Simulation summary

At the SevenNet-0 (machine-learned potential) level, hexagonal yttrium cobalt gallium sulfide Y₃CoGaS₇ (P6₃, #173) shows a cell volume V (Z = 2) of 491.1 Å³ and a volume per atom of 20.46 Å³.
According to SevenNet-l3i5 (machine-learned potential), hexagonal intermetallic TiNbAl (P6₃/mmc, #194) has a cell volume V of 100.5 Å³ and a number of formula units Z of 2.
At the DFT-PBE level, tetragonal lithium metaborate shows a cell volume V (Z = 4) of 117.3 Å³.
According to r2SCAN+rVV10, monoclinic potassium iodate (Cc, #9) has a cell volume V (Z = 4) of 342.6 Å³ and a volume per atom of 17.13 Å³.